First-principles data

Q: What does CHGNet 0.3.0 (machine-learned potential) give for cubic double perovskite MgSr₂TeO₆ [Fm-3m]?
A: The unit cell volume (Z = 4) is 517.2 Å³ and the volume per atom is 12.93 Å³.